Q: What does G0W0 from r²SCAN give for Sc₂Ni₃Si (space group R-3m)?
A: The hot-electron lifetime at 2 eV (G0W0) is 3.9 fs, the λ_IMFP of electrons at an energy of 2 eV (G0W0) is 1.1 nm, the λ_IMFP of electrons at an energy of 5 eV (G0W0) is 0.4 nm, the τh at 2 eV (G₀W₀) is 5.6 fs and the inelastic mean free path (IMFP) of 2 eV holes from G₀W₀ is 1.01 nm.

Task: estimate the G0W0 from r²SCAN result for LiNiH₃ (space group Pm-3m).
Answer: hot-electron lifetime at 2 eV (G0W0) 3.2 fs, λ_IMFP of electrons at an energy of 2 eV (G0W0) 3.5 nm, λ_IMFP of electrons at an energy of 5 eV (G0W0) 1.7 nm, τh at 2 eV (G₀W₀) 8.9 fs and inelastic mean free path (IMFP) of 2 eV holes from G₀W₀ 1.3 nm

Q: What does G0W0 from r²SCAN give for Zr₄BN₃ (space group Pm-3m)?
A: The hot-electron lifetime at 2 eV (G0W0) is 8.9 fs, the λ_IMFP of electrons at an energy of 2 eV (G0W0) is 5.4 nm, the λ_IMFP of electrons at an energy of 5 eV (G0W0) is 1.1 nm, the τh at 2 eV (G₀W₀) is 15.4 fs and the inelastic mean free path (IMFP) of 2 eV holes from G₀W₀ is 6.9 nm.

Task: estimate the G0W0 from r²SCAN result for HgCd2Zn2 (space group R-3m).
Answer: hot-electron lifetime at 2 eV (G0W0) 13.7 fs, λ_IMFP of electrons at an energy of 2 eV (G0W0) 19.7 nm, λ_IMFP of electrons at an energy of 5 eV (G0W0) 4.5 nm, τh at 2 eV (G₀W₀) 12.4 fs and inelastic mean free path (IMFP) of 2 eV holes from G₀W₀ 16.2 nm